Calculated properties

formula & space group & case & theory & remark & result \\
\hline
SrSi7N10 & Pc & N vacancy, site 2a at 0.63 0.13 0.3 & DD-RSH-CAM & further charges may be stable & (3+/+) transition level above the valence band 2.10 eV; (3+/+) transition level below the conduction band 4.23 eV; (+/0) donor level above the valence band 3.69 eV; (+/0) donor level below the conduction band 2.65 eV; (0/−) acceptor level above the valence band 3.96 eV; (0/−) acceptor level below the conduction band 2.37 eV \\
alpha-quartz silica & - & pair made of Al at the Si position and B at the Si position (Al_Si–B_Si) & r2SCAN meta-GGA & the host may rearrange around Al_Si–B_Si(0) & (0/−) acceptor level above the valence band 0.96 eV \\
ordered AgAlSe₀.₅S₁.₅ & C2, #5 & Se on the Al site (Se_Al) & HSE06 hybrid DFT & further charges may be stable & (+/0) donor level above the valence band 0.89 eV; (+/0) donor level below the conduction band 2.03 eV; (0/−) acceptor level above the valence band 1.26 eV; (0/−) acceptor level below the conduction band 1.65 eV; (−/3−) transition level above the valence band 2.67 eV; (−/3−) transition level below the conduction band 0.24 eV \\
epsilon-Bi2O3 & Pccn & Pb on Bi's site & r2SCAN with HSE06 band edges & further charges may be stable & (+/−) transition level above the valence band 0.86 eV; (+/−) transition level below the conduction band 2.42 eV \\
ordered Hg₀.₂₅Zn₀.₇₅Se & Pmn2₁, #31 & native Se interstitial (Seᵢ) & r2SCAN+rVV10 with HSE06 band edges & - & (+/0) donor level above the valence band 0.35 eV; (+/0) donor level below the conduction band 1.34 eV \\
ordered AgIn₀.₅Ga₀.₅S₂ & I4̄, #82 & N at the S position (N_S) & HSE06 hybrid DFT & - & (0/−) acceptor level above the valence band 0.61 eV; (0/−) acceptor level below the conduction band 1.22 eV \\
rubidium triiodide & Pnma, #62 & O at the I position (O_I), Wyckoff site 4c, atomic coordinates 0.34, 0.25, 0.35 & r2SCAN+rVV10 with HSE06 band edges & - & (+/0) donor level above the valence band 1.00 eV; (+/0) donor level below the conduction band 1.58 eV; (0/−) acceptor level above the valence band 1.10 eV; (0/−) acceptor level below the conduction band 1.48 eV \\
Al₄GeO₈ & C2/m, #12 & Mg at the Al position (Mg_Al), crystallographic site 4i, (x, y, z) = (0.24, 0, 0.64) & DD-RSH-CAM & further charges may be stable & (0/−) acceptor level above the valence band 2.70 eV; (0/−) acceptor level below the conduction band 5.44 eV \\
amorphous La₂₀Al₂₀O₆₀ & - & holes trapped by the film itself, average over sites & HSE06 hybrid DFT & this method failed its lab check; a learned potential made the glass & (2+/+) double donor level above the valence band 1.54 eV; (2+/+) double donor level below the conduction band 3.73 eV; (+/0) donor level above the valence band 0.91 eV; (+/0) donor level below the conduction band 4.36 eV; (2+/0) transition level above the valence band 1.22 eV; (2+/0) transition level below the conduction band 4.04 eV \\
GeAs4Se7 & P-3m1 & Se vacancy, site 2d at 1/3 2/3 0.65 & r2SCAN+rVV10 with HSE06 band edges & further charges may be stable & (2+/0) transition level above the valence band 0.14 eV; (2+/0) transition level below the conduction band 0.60 eV \\
Ruddlesden–Popper Sr₃Ti₂O₇ & I4/mmm, #139 & native O interstitial (Oᵢ) & r2SCAN with HSE06 band edges & - & (+/0) donor level above the valence band 0.83 eV; (+/0) donor level below the conduction band 2.61 eV; (0/2−) transition level above the valence band 2.33 eV; (0/2−) transition level below the conduction band 1.11 eV \\
Mg3HgS4 & Pmn21 & interstitial H & DD-RSH-CAM & - & (+/−) transition level above the valence band 3.18 eV; (+/−) transition level below the conduction band 0.88 eV \\
ordered TiRhSb₀.₅As₀.₅ & Pm, #6 & Te at the As position (Te_As), Wyck. 1b, frac. coords. 0.62 0.5 0.37 & r2SCAN with HSE06 band edges & - & (+/0) donor level above the valence band 1.48 eV; (+/0) donor level below the conduction band 0.01 eV \\
BaGeSi3O9 & P-6c2 & Sb on Ge's site & DD-RSH-CAM & - & (+/−) transition level above the valence band 6.68 eV; (+/−) transition level below the conduction band 1.76 eV \\
monoclinic zirconium dioxide & P2₁/c, #14 & pair made of F at the O position and a vacant Zr site (F_O–Va_Zr) & PBE0 & the host may rearrange around F_O–v_Zr(+1); the host may rearrange around F_O–v_Zr(0); F_O–v_Zr can rearrange into a lower defect & (+/0) donor level above the valence band 1.81 eV \\
AgInTe2 & I-42d & F on Te's site & r2SCAN+rVV10 with HSE06 band edges & - & (+/−) transition level above the valence band 0.68 eV; (+/−) transition level below the conduction band 0.31 eV \\
YSc₃Se₆ & P2₁/m, #11 & vacant Sc site (Va_Sc), 2e Wyckoff site, (x, y, z) = (0.17, 0.25, 0.6) & r2SCAN with HSE06 band edges & further charges may be stable & (+/2−) transition level above the valence band 0.21 eV; (+/2−) transition level below the conduction band 0.96 eV; (2−/3−) triple acceptor level above the valence band 0.34 eV; (2−/3−) triple acceptor level below the conduction band 0.83 eV \\
ordered Cd₀.₅Zn₀.₅Se & I4̄2d, #122 & H interstitial (Hᵢ) & DD-RSH-CAM & - & (+/−) transition level above the valence band 2.02 eV; (+/−) transition level below the conduction band 0.43 eV \\
ZnBeTe₂ & Pmn2₁, #31 & vacant Be site (Va_Be) & r2SCAN+rVV10 with HSE06 band edges & further charges may be stable & (−/2−) double acceptor level above the valence band 0.39 eV; (−/2−) double acceptor level below the conduction band 2.24 eV \\
KTP-type KSnO(PO₄) & - & native Sn interstitial (Snᵢ) & r2SCAN with HSE06 band edges & further charges may be stable & (3+/2+) triple donor level above the valence band 0.33 eV; (3+/2+) triple donor level below the conduction band 4.85 eV; (2+/0) transition level above the valence band 3.96 eV; (2+/0) transition level below the conduction band 1.23 eV \\
KTaP₂O₆(P₂O₇) & P2₁2₁2₁ & substitutional Tm on the K site & HSE06 hybrid DFT & further charges may be stable; 4f levels left out & (2+/+) double donor level above the valence band 4.52 eV; (2+/+) double donor level below the conduction band 0.91 eV \\
low-temperature monoclinic bismuth phosphate & - & native O interstitial (Oᵢ) & HSE06 hybrid DFT & - & (2+/0) transition level above the valence band 1.13 eV; (2+/0) transition level below the conduction band 4.20 eV; (0/2−) transition level above the valence band 2.77 eV; (0/2−) transition level below the conduction band 2.56 eV \\
LaZnPO & P4/nmm, #129 & O on the P site (O_P) & r2SCAN with HSE06 band edges & - & (+/−) transition level above the valence band 1.12 eV; (+/−) transition level below the conduction band 0.31 eV \\
SrSc₂F₈ & C2/m, #12 & native Sc interstitial (Scᵢ) & HSE06 hybrid DFT & - & (3+/2+) triple donor level above the valence band 6.20 eV; (3+/2+) triple donor level below the conduction band 1.91 eV; (2+/+) double donor level above the valence band 7.21 eV; (2+/+) double donor level below the conduction band 0.90 eV; (+/0) donor level above the valence band 7.55 eV; (+/0) donor level below the conduction band 0.55 eV \\